Computed values

Crystal & Space group & System & Theory & Remark & Result \\
\hline
Pb$_{3}$S$_{2}$Te & No. 186 & - & DFT-PBEsol & - & m$_{h}$* (harmonic average over directions) 0.441 m_0 \\
I41/a BaMoO4(101) on R-3m Sb2Te3(0001) & - & - & r2SCAN+rVV10 & - & interfacial work of separation 0.280 J/m^2; smallest cross-interface atomic separation 3.25 Å; interface dipole barrier -0.479 eV \\
Hf3Zr3PdSb2 & P-62m & +4.5% biaxial strain in the (0001) plane & DFT (r2SCAN) & - & computed bandgap energy 0.00 eV \\
Cu$_{2}$C$_{3}$S$_{3}$ & No. 2 & ruthenium substitutional on copper (Ru$_\text{Cu}$) (site 1 of 3), substituted fraction x = 1/8 & hybrid DFT (HSE06) & doubtful: the cells may be in different spin or electronic states, so their differences needn't come from the stated change & DOS within ~0.4 eV of E$_{F}$ 0.073 states/eV per atom \\